| Formula | Space group | Functional | ΔE_hull [meV/atom] | Cohesive energy of the solid [eV/atom] | Density of states at the Fermi level [per eV per atom] | Unrenormalized Sommerfeld coefficient γ_0 [mJ/(mol K²)] | Density ρ [g/cm3] |
|---|---|---|---|---|---|---|---|
| NiRh4CuGa2 | P4/mmm | r2SCAN | 9 | 4.91 | 0.47 | 8.80 | 10.73 |